Within DFT-r2SCAN, intermetallic MnCu6Ga (P-6m2, No. 187) is found to have an E_above_hull of 48 meV/atom, a cohesive energy (E_coh) of 3.72 eV per atom, a DOS at the Fermi level of 0.29 per eV per atom, a bare electronic specific heat coefficient γ of 5.52 mJ/(mol K²) and a D_calc of 8.58 g/cm³.
intermetallic Lu3Au3Bi4 (I-43d, No. 220) was studied in r2SCAN, quasi-harmonic to first order, at constant pressure, with the electrons' part, if any, where its r2SCAN isobaric heat capacity at 300 K equals 253 J/(mol K).
intermetallic TiCrRu5Ir (Amm2, No. 38) was studied in PBEsol+DMFT, where its γ_el equals 22.160 mJ/(mol K²).
Within DFT-r2SCAN, intermetallic TbNiAl2 (Cmcm, No. 63) is found to have an E_above_hull of 0.0 meV/atom, a DOS at the Fermi level of 0.40 per eV per atom, a bare electronic specific heat coefficient γ of 3.76 mJ/(mol K²) and a D_calc of 6.34 g/cm³.
the rhodium platinum germanide RhPt3Ge2 (Pmc2_1, No. 26) was studied in DFT-r2SCAN, where its E_above_hull equals 69 meV/atom, its cohesive energy (E_coh) equals 5.44 eV per atom, its DOS at the Fermi level equals 0.25 per eV per atom, its bare electronic specific heat coefficient γ equals 3.48 mJ/(mol K²), its D_calc equals 15.27 g/cm³ and its energy of formation including the spin-orbit interaction equals -0.362 eV per atom.
Within r2SCAN+U, the magnesium manganese niobium oxide Mg2MnNbO6 (P1, No. 1) is found to have a S_vib(50 K) of 5 J/(mol K), a S_vib(100 K) of 27 J/(mol K), a S_vib(200 K) of 96 J/(mol K), a S_vib(298 K) of 162 J/(mol K), a S_vib(600 K) of 311 J/(mol K) and a S_vib(1000 K) of 432 J/(mol K).
Within DFT-r2SCAN, intermetallic La2Mg4CuAu (Amm2, No. 38) is found to have an E_above_hull of 3 meV/atom, a cohesive energy (E_coh) of 3.11 eV per atom, a DOS at the Fermi level of 0.56 per eV per atom, a bare electronic specific heat coefficient γ of 10.56 mJ/(mol K²), a D_calc of 5.47 g/cm³ and an energy of formation including the spin-orbit interaction of -0.368 eV per atom.
HfTe2 (P63mc) was studied in r2SCAN+rVV10, where its E_above_hull equals 7 meV/atom, its cohesive energy (E_coh) equals 4.87 eV per atom, its DOS at the Fermi level equals 0.14 per eV per atom, its bare electronic specific heat coefficient γ equals 0.96 mJ/(mol K²), its D_calc equals 7.65 g/cm³ and its energy of formation including the spin-orbit interaction equals -0.972 eV per atom.
Within PBEsol+DMFT, TiIr2Al (Fm-3m) is found to have a γ_el of 13.972 mJ/(mol K²).
PtGa with 1 of 12 Pt atoms replaced by Co and 4 of 12 Ga atoms by Al was studied in DFT-r2SCAN, where its (V_compound − V_elements)/V_elements equals -11.3 %, its formation enthalpy equals -0.776 eV/atom and its formation energy relative to competing phases equals 0.010 eV/atom.
Fe3S4 (P-1) was studied in DFT-r2SCAN, where its E_above_hull equals 126 meV/atom, its cohesive energy (E_coh) equals 4.12 eV per atom, its DOS at the Fermi level equals 0.33 per eV per atom, its bare electronic specific heat coefficient γ equals 5.39 mJ/(mol K²) and its D_calc equals 3.88 g/cm³. Measurements on Fe3S4 (greigite, Fd-3m) find a density of 4.079 g/cm³ (calculated from X-ray cell).
the copper tantalum sulfide CuTaS2 (P6_3mc, No. 186) was studied in DFT-r2SCAN, where its E_above_hull equals 52 meV/atom, its cohesive energy (E_coh) equals 5.35 eV per atom, its DOS at the Fermi level equals 0.02 per eV per atom, its bare electronic specific heat coefficient γ equals 0.20 mJ/(mol K²), its D_calc equals 7.91 g/cm³ and its energy of formation including the spin-orbit interaction equals -0.901 eV per atom.
Ca4ScAg5 (P4/mmm) was studied in DFT-r2SCAN, where its E_above_hull equals 33 meV/atom, its cohesive energy (E_coh) equals 2.94 eV per atom, its DOS at the Fermi level equals 0.79 per eV per atom, its bare electronic specific heat coefficient γ equals 18.7 mJ/(mol K²) and its D_calc equals 5.18 g/cm³.
intermetallic ScRuAl3 (Pm-3m, No. 221) was studied in DFT-r2SCAN, where its E_above_hull equals 6 meV/atom, its cohesive energy (E_coh) equals 4.91 eV per atom, its DOS at the Fermi level equals 0.28 per eV per atom, its bare electronic specific heat coefficient γ equals 3.35 mJ/(mol K²) and its D_calc equals 4.67 g/cm³.
Within DFT-r2SCAN, the zirconium ruthenium palladium antimonide Zr2RuPdSb2 (I-42d, No. 122) is found to have a S_vib(50 K) of 15.6 J/(mol K), a S_vib(100 K) of 62.4 J/(mol K), a S_vib(200 K) of 144.0 J/(mol K), a S_vib(298 K) of 199.2 J/(mol K), a S_vib(600 K) of 300.6 J/(mol K) and a S_vib(1000 K) of 376.8 J/(mol K).
VO2F (Cc, No. 9) was studied in a learned potential, harmonic, on a structure that the potential relaxed and DFT didn't, where its ω_upper/ω_lower of the lowest phonon gap (MLIP, 1 if none) equals 1.04, its MLIP zero-point energy E_ZPE equals 75.5 meV/atom and its vibrational entropy at 298 K by a learned potential equals 72.8 J/(mol K).
The (010) facet of intermetallic RuNi5 (Pmmn, No. 59) (d_slab = 7.5 Å) was studied in PBEsol+DMFT, where its γ_el equals 47.448 mJ/(mol K²).
PtMoO4 (P21212) was studied in PBEsol+DMFT, where its γ_el equals 19.500 mJ/(mol K²).
Within DFT-r2SCAN, Sm2OS2 (P2_1/c, No. 14) is found to have a heat capacity at 50 K and constant volume of 28.0 J/(mol K), a heat capacity at 100 K and constant volume of 64.5 J/(mol K), a heat capacity at 200 K and constant volume of 99.0 J/(mol K), a heat capacity at 298 K and constant volume of 111.5 J/(mol K), a heat capacity at 600 K and constant volume of 121.0 J/(mol K) and a heat capacity at 1000 K and constant volume of 123.5 J/(mol K).
Within PET-OMAD-S (machine-learned potential), the indium gallium arsenide InGa2As3 (Imm2, No. 44) is found to have a minimum optical phonon frequency ω_min at the Γ point (imaginary modes negative) of 53.34 cm^-1, an average linear CTE at 300 K of 6.205 ppm/°C, a macroscopic Grüneisen parameter at 300 K of 0.687, a C_p at 300 K of 141.72 J/(mol K) and a 298.15 K entropy of 217.38 J/(mol K).
La3Pt4Zn2 (C2/m) was studied in DFT-r2SCAN, where its E_above_hull equals 20 meV/atom, its cohesive energy (E_coh) equals 5.22 eV per atom, its DOS at the Fermi level equals 0.57 per eV per atom, its bare electronic specific heat coefficient γ equals 12.06 mJ/(mol K²), its D_calc equals 11.11 g/cm³ and its energy of formation including the spin-orbit interaction equals -1.020 eV per atom.
Within DFT-r2SCAN, La2Ru2Ge2B (C2/m, No. 12) is found to have an E_above_hull of 0.0 meV/atom, a cohesive energy (E_coh) of 5.69 eV per atom, a DOS at the Fermi level of 0.44 per eV per atom, a bare electronic specific heat coefficient γ of 7.28 mJ/(mol K²) and a D_calc of 7.50 g/cm³.
Within PBEsol+DMFT, the (110) facet of intermetallic Sc3Ru2Al (P4/mmm, No. 123) (d_slab = 4.6 Å) is found to have a γ_el of 9.312 mJ/(mol K²).
Within PBEsol+DMFT, the (11-20) surface of Ir3Co4 (R-3m) (3.9 Å film) is found to have a γ_el of 130.27 mJ/(mol K²).
Within DFT-r2SCAN, intermetallic BaAg2Al5 (Immm, No. 71) is found to have an E_above_hull of 20 meV/atom, a cohesive energy (E_coh) of 3.42 eV per atom, a DOS at the Fermi level of 0.30 per eV per atom, a bare electronic specific heat coefficient γ of 5.68 mJ/(mol K²) and a D_calc of 4.89 g/cm³.
the barium copper fluoride BaCu2F7 (C2/c, No. 15) was studied in DFT-r2SCAN, where its E_above_hull equals 0.0 meV/atom, its cohesive energy (E_coh) equals 4.15 eV per atom, its DOS at the Fermi level equals 0.13 per eV per atom, its bare electronic specific heat coefficient γ equals 3.0 mJ/(mol K²) and its D_calc equals 5.19 g/cm³.
the lutetium nickel silicide LuNiSi2 (Cmcm, No. 63) was studied in PBEsol+DMFT, where its γ_el equals 5.904 mJ/(mol K²).
Within DFT-r2SCAN, Hf4C2PS (P-6m2) is found to have an E_above_hull of 22 meV/atom, a cohesive energy (E_coh) of 7.24 eV per atom, a DOS at the Fermi level of 0.33 per eV per atom, a bare electronic specific heat coefficient γ of 6.16 mJ/(mol K²), a D_calc of 11.08 g/cm³ and an energy of formation including the spin-orbit interaction of -1.357 eV per atom.
the yttrium iridium palladium silicide Y2IrPdSi4 (Amm2, No. 38) was studied in DFT-r2SCAN, where its E_above_hull equals 43 meV/atom, its cohesive energy (E_coh) equals 5.70 eV per atom, its DOS at the Fermi level equals 0.32 per eV per atom, its bare electronic specific heat coefficient γ equals 6.08 mJ/(mol K²), its D_calc equals 6.81 g/cm³ and its energy of formation including the spin-orbit interaction equals -0.929 eV per atom.
Within PBEsol+DMFT, the (010) facet of intermetallic Ti2TaAl3 (Cmmm, No. 65) (d_slab = 5.9 Å) is found to have a γ_el of 17.520 mJ/(mol K²).
Within r2SCAN+rVV10, Nb2PS10 (P2_12_12, No. 18) is found to have a heat capacity at 50 K and constant volume of 55 J/(mol K), a heat capacity at 100 K and constant volume of 134 J/(mol K), a heat capacity at 200 K and constant volume of 231 J/(mol K), a heat capacity at 298 K and constant volume of 273 J/(mol K), a heat capacity at 600 K and constant volume of 309 J/(mol K) and a heat capacity at 1000 K and constant volume of 318 J/(mol K).
intermetallic CaCu4Al (Cmmm, No. 65) was studied in DFT-r2SCAN, where its E_above_hull equals 0.0 meV/atom, its cohesive energy (E_coh) equals 3.75 eV per atom, its DOS at the Fermi level equals 0.46 per eV per atom, its bare electronic specific heat coefficient γ equals 6.54 mJ/(mol K²) and its D_calc equals 5.78 g/cm³.